| crystal | symmetry | functional | result |
|---|---|---|---|
| AgCo₆P₄ | P-6m2, hexagonal | DFT (r2SCAN) | minimum cobalt–phosphorus bond distance d_min 2.19 Å; minimum silver–phosphorus bond distance d_min 2.69 Å |
| PbOsF6 | P-1 | DFT (r2SCAN) | minimum osmium–fluorine bond distance d_min 1.91 Å; minimum lead–fluorine bond distance d_min 2.49 Å |
| SnCuCe₃S₇ | P6₃, hexagonal | DFT (r2SCAN) | minimum copper–sulfur bond distance d_min 2.23 Å; minimum tin–sulfur bond distance d_min 2.37 Å; minimum cerium–sulfur bond distance d_min 2.82 Å |
| RbAgPu2Se4 | Cmcm | r2SCAN+rVV10 | minimum silver–selenium bond distance d_min 2.61 Å; minimum plutonium–selenium bond distance d_min 2.92 Å; minimum rubidium–selenium bond distance d_min 3.30 Å |
| K2PtF8 | C2/m | DFT (r2SCAN) | minimum platinum–fluorine bond distance d_min 1.87 Å; smallest fluorine–fluorine separation d_min 1.98 Å; minimum potassium–fluorine bond distance d_min 2.60 Å |
| Cs2MgI2Br2 | I4/mmm | r2SCAN+rVV10 | minimum magnesium–bromine bond distance d_min 2.65 Å; minimum magnesium–iodine bond distance d_min 2.90 Å; minimum cesium–bromine bond distance d_min 3.54 Å |
| UAc₂Sr₃N₆ | C2/m, monoclinic | DFT (r2SCAN) | minimum uranium–nitrogen bond distance d_min 2.25 Å; minimum strontium–nitrogen bond distance d_min 2.62 Å; minimum actinium–nitrogen bond distance d_min 2.67 Å |
| Rb2Sn2Ge2O7 | P-3m1 | DFT (r2SCAN) | minimum germanium–oxygen bond distance d_min 1.75 Å; minimum tin–oxygen bond distance d_min 2.09 Å; minimum rubidium–oxygen bond distance d_min 3.03 Å |
| Cu₂PdMg₂ | R-3m, rhombohedral | DFT (r2SCAN) | smallest copper–copper separation d_min 2.56 Å; minimum magnesium–palladium bond distance d_min 2.63 Å |